Cr23C6 (Fm-3m) by DFT-r2SCAN => plasma frequency 0.94 eV, rms Fermi velocity 0.85 ×10⁵ m/s, resistivity times mean free path 51.9 ×10⁻¹⁶ Ω m², spin polarisation of current 22 %
layered LiNbO2 by DFT-r2SCAN => lattice constant a 2.903 Å, lattice constant c 10.44 Å, density 5.748 g/cm³, mean distance to the nearest neighbour 2.118 Å, shortest distance from Li to its first shell of neighbours 2.112 Å, longest distance from Li to its first shell of neighbours 2.112 Å [measured: a = 2.906, c = 10.447 Å (hexagonal, X-ray powder diffraction)]